Simulation summary

In6MgAs4Se4 [F-43m], (110) slab by r2SCAN+rVV10 -> surface energy 0.76 J/m2